At the r2SCAN+rVV10 level, monoclinic Tl$_2$PuGeTe$_4$ (space group #10) shows an energy above hull of 70 meV/atom, a cohesive energy of 3.37 eV/atom, a states at Fermi level of 0.14 per eV per atom, an unenhanced Sommerfeld coefficient of 2.56 mJ/(mol K²), a density of 7.78 g/cm³ and a formation energy with spin-orbit coupling of -0.532 eV/atom.
At the DFT-r2SCAN level, Ta3V8In (space group P3m1) shows an energy above hull of 78 meV/atom, a cohesive energy of 5.34 eV/atom, a states at Fermi level of 0.96 per eV per atom, an unenhanced Sommerfeld coefficient of 27.1 mJ/(mol K²), a density of 9.75 g/cm³ and a formation energy with spin-orbit coupling of -0.039 eV/atom.
According to DFT-r2SCAN, orthorhombic RbMnHfS$_3$ (space group #63) has an energy above hull of 42 meV/atom, a cohesive energy of 4.72 eV/atom, a states at Fermi level of 0.21 per eV per atom, an unenhanced Sommerfeld coefficient of 2.94 mJ/(mol K²), a density of 4.94 g/cm³ and a formation energy with spin-orbit coupling of -1.517 eV/atom.
According to DFT-r2SCAN, tetragonal TiVPd (space group #129) has an energy above hull of 12 meV/atom, a cohesive energy of 4.85 eV/atom, a states at Fermi level of 0.84 per eV per atom, an unenhanced Sommerfeld coefficient of 5.94 mJ/(mol K²) and a density of 7.58 g/cm³.
At the DFT-r2SCAN level, orthorhombic Ta$_3$Rh$_3$Pd$_2$ (space group #47) shows an energy above hull of 87 meV/atom, a cohesive energy of 6.50 eV/atom, a states at Fermi level of 0.73 per eV per atom, an unenhanced Sommerfeld coefficient of 13.84 mJ/(mol K²), a density of 14.46 g/cm³ and a formation energy with spin-orbit coupling of -0.454 eV/atom.
At the DFT-r2SCAN level, cubic YScMg$_2$ (space group #225) shows an energy above hull of 11 meV/atom, a cohesive energy of 2.96 eV/atom, a states at Fermi level of 0.94 per eV per atom, an unenhanced Sommerfeld coefficient of 8.84 mJ/(mol K²) and a density of 2.98 g/cm³.
At the r2SCAN+rVV10 level, monoclinic Ba$_6$SbSe$_2$I$_3$ (space group #12) shows an energy above hull of 0.0 meV/atom, a cohesive energy of 4.07 eV/atom, a states at Fermi level of 0.37 per eV per atom, an unenhanced Sommerfeld coefficient of 10.6 mJ/(mol K²), a density of 5.07 g/cm³ and a formation energy with spin-orbit coupling of -1.903 eV/atom.
At the DFT-r2SCAN level, tetragonal LaPdAl$_3$ (space group #107) shows an energy above hull of 0.0 meV/atom, a cohesive energy of 4.51 eV/atom, a states at Fermi level of 0.47 per eV per atom, an unenhanced Sommerfeld coefficient of 5.55 mJ/(mol K²) and a density of 5.30 g/cm³.
According to r2SCAN+rVV10, orthorhombic Ba$_3$Ge$_2$Bi$_2$ (space group #71) has an energy above hull of 138 meV/atom, a cohesive energy of 3.61 eV/atom, a states at Fermi level of 0.42 per eV per atom, an unenhanced Sommerfeld coefficient of 7.00 mJ/(mol K²), a density of 6.31 g/cm³ and a formation energy with spin-orbit coupling of -0.768 eV/atom.
According to DFT-r2SCAN, orthorhombic Ni$_4$Cu$_9$Al$_{11}$ (space group #65) has an energy above hull of 88 meV/atom, a cohesive energy of 4.20 eV/atom, a states at Fermi level of 0.22 per eV per atom, an unenhanced Sommerfeld coefficient of 12.7 mJ/(mol K²) and a density of 6.03 g/cm³.
At the DFT-r2SCAN level, trigonal Ni$_3$Pt$_2$Sn$_4$ (space group #156) shows an energy above hull of 39 meV/atom, a cohesive energy of 4.61 eV/atom, a states at Fermi level of 0.43 per eV per atom, an unenhanced Sommerfeld coefficient of 9.00 mJ/(mol K²), a density of 11.02 g/cm³ and a formation energy with spin-orbit coupling of -0.336 eV/atom.
At the DFT-r2SCAN level, Sr3Ni2Ga3 (space group C2/m) shows an energy above hull of 47 meV/atom, a cohesive energy of 3.29 eV/atom, a states at Fermi level of 0.47 per eV per atom, an unenhanced Sommerfeld coefficient of 8.80 mJ/(mol K²) and a density of 5.03 g/cm³.
At the DFT-r2SCAN level, tetragonal Li$_4$Ag$_4$Au (space group #139) shows an energy above hull of 8 meV/atom, a cohesive energy of 2.60 eV/atom, a states at Fermi level of 0.20 per eV per atom, an unenhanced Sommerfeld coefficient of 4.32 mJ/(mol K²), a density of 7.56 g/cm³ and a formation energy with spin-orbit coupling of -0.244 eV/atom.
At the DFT-r2SCAN level, rhombohedral SrNiPd$_2$Ga$_4$ (space group #166) shows an energy above hull of 90 meV/atom, a cohesive energy of 3.80 eV/atom, a states at Fermi level of 0.34 per eV per atom, an unenhanced Sommerfeld coefficient of 6.40 mJ/(mol K²) and a density of 7.40 g/cm³.
At the r2SCAN+U level, monoclinic Ag$_4$Co$_2$F$_9$ (space group #15) shows an energy above hull of 56 meV/atom, a states at Fermi level of 0.41 per eV per atom, an unenhanced Sommerfeld coefficient of 14.5 mJ/(mol K²) and a density of 5.64 g/cm³.
At the DFT-r2SCAN level, La4Ag2InAl (space group R-3m) shows an energy above hull of 38 meV/atom, a cohesive energy of 3.81 eV/atom, a states at Fermi level of 0.84 per eV per atom, an unenhanced Sommerfeld coefficient of 15.84 mJ/(mol K²) and a density of 6.53 g/cm³.